First-principles data

According to r2SCAN+U, F6 Mg1 Mn2 (R-3) has a dE_g/dP of 4.3 meV/GPa, a calculated hydrostatic deformation potential of the gap (dE_g/dlnV) of -0.08 eV, a calculated rate of change of the minimum vertical gap with the natural logarithm of volume of 0.07 eV, a logarithmic derivative of the magnetic moment with respect to volume of 0.00 and a hydrostatic bulk modulus of 18.5 GPa.

At the r2SCAN+rVV10 level, C10H12Cl2CuO6 (C2/c) shows a dE_g/dP of -134 meV/GPa, a calculated hydrostatic deformation potential of the gap (dE_g/dlnV) of 2.31 eV, a calculated rate of change of the minimum vertical gap with the natural logarithm of volume of 2.31 eV and a hydrostatic bulk modulus of 17.2 GPa.

According to r2SCAN+rVV10, C10H14CuIS2 (C2/m) has a dE_g/dP of -5.4 meV/GPa, a calculated hydrostatic deformation potential of the gap (dE_g/dlnV) of 0.05 eV, a calculated rate of change of the minimum vertical gap with the natural logarithm of volume of -0.03 eV and a hydrostatic bulk modulus of 9.8 GPa.

At the r²SCAN level, double perovskite La2ZnPtO6 shows a dE_g/dP of 22.6 meV/GPa, a calculated hydrostatic deformation potential of the gap (dE_g/dlnV) of -3.69 eV, a calculated rate of change of the minimum vertical gap with the natural logarithm of volume of -3.79 eV and a hydrostatic bulk modulus of 164 GPa.

According to r²SCAN, B3 La2 Na3 O9 (Amm2) has a dE_g/dP of 39.4 meV/GPa, a calculated hydrostatic deformation potential of the gap (dE_g/dlnV) of -3.33 eV, a calculated rate of change of the minimum vertical gap with the natural logarithm of volume of -3.33 eV and a hydrostatic bulk modulus of 84.4 GPa.

At the r2SCAN+U level, Ca1 F5 V1 (C2/c) shows a dE_g/dP of -4.3 meV/GPa, a calculated hydrostatic deformation potential of the gap (dE_g/dlnV) of 0.35 eV, a calculated rate of change of the minimum vertical gap with the natural logarithm of volume of 0.35 eV, a logarithmic derivative of the magnetic moment with respect to volume of 0.08 and a hydrostatic bulk modulus of 80.7 GPa.

At the r2SCAN+rVV10 level, SrIn2P2 (P21/m) shows a dE_g/dP of 39.8 meV/GPa, a calculated hydrostatic deformation potential of the gap (dE_g/dlnV) of -1.90 eV, a calculated rate of change of the minimum vertical gap with the natural logarithm of volume of -1.95 eV and a hydrostatic bulk modulus of 47.7 GPa.

According to r²SCAN, Ca1 Ge4 In2 Ir4 (I-42m) has a dE_g/dP of 3.2 meV/GPa, a calculated hydrostatic deformation potential of the gap (dE_g/dlnV) of -0.48 eV, a calculated rate of change of the minimum vertical gap with the natural logarithm of volume of -0.69 eV and a hydrostatic bulk modulus of 148 GPa.

At the r2SCAN+rVV10 level, Hg2SiS4 (I-42m) shows a dE_g/dP of 112 meV/GPa, a calculated hydrostatic deformation potential of the gap (dE_g/dlnV) of -4.29 eV, a calculated rate of change of the minimum vertical gap with the natural logarithm of volume of -1.28 eV and a hydrostatic bulk modulus of 38.1 GPa.

According to r2SCAN+rVV10, C18H28FeN14O2Se2 (P-1) has a dE_g/dP of -31.4 meV/GPa, a calculated hydrostatic deformation potential of the gap (dE_g/dlnV) of 0.54 eV, a calculated rate of change of the minimum vertical gap with the natural logarithm of volume of 0.55 eV and a hydrostatic bulk modulus of 17.3 GPa.

According to r2SCAN+rVV10, SbOSe (C2) has a dE_g/dP of -212 meV/GPa, a calculated hydrostatic deformation potential of the gap (dE_g/dlnV) of 4.17 eV, a calculated rate of change of the minimum vertical gap with the natural logarithm of volume of 1.27 eV and a hydrostatic bulk modulus of 19.7 GPa.

At the r2SCAN+U level, columbite CoNb2O6 shows a dE_g/dP of -27.7 meV/GPa, a calculated hydrostatic deformation potential of the gap (dE_g/dlnV) of 4.46 eV, a calculated rate of change of the minimum vertical gap with the natural logarithm of volume of 4.27 eV, a logarithmic derivative of the magnetic moment with respect to volume of -0.02 and a hydrostatic bulk modulus of 161 GPa.

According to r2SCAN+rVV10, C13H9F2NO (P-1) has a dE_g/dP of -45.6 meV/GPa, a calculated hydrostatic deformation potential of the gap (dE_g/dlnV) of 0.67 eV, a calculated rate of change of the minimum vertical gap with the natural logarithm of volume of 1.13 eV and a hydrostatic bulk modulus of 14.8 GPa.

According to r²SCAN, Al1 Ca3 N3 (Cmce) has a dE_g/dP of 7.2 meV/GPa, a calculated hydrostatic deformation potential of the gap (dE_g/dlnV) of -0.77 eV, a calculated rate of change of the minimum vertical gap with the natural logarithm of volume of -0.78 eV and a hydrostatic bulk modulus of 108 GPa.

According to r2SCAN+U+rVV10, C2H9Cl2NNiO4 (P2_1) has a dE_g/dP of 7.8 meV/GPa, a calculated hydrostatic deformation potential of the gap (dE_g/dlnV) of -0.24 eV, a calculated rate of change of the minimum vertical gap with the natural logarithm of volume of -1.42 eV, a logarithmic derivative of the magnetic moment with respect to volume of -0.02 and a hydrostatic bulk modulus of 30.6 GPa.

According to r2SCAN+rVV10, In2 Mg1 Te4 (R-3m) has a dE_g/dP of 72.7 meV/GPa, a calculated hydrostatic deformation potential of the gap (dE_g/dlnV) of -1.96 eV, a calculated rate of change of the minimum vertical gap with the natural logarithm of volume of -1.90 eV and a hydrostatic bulk modulus of 27.0 GPa.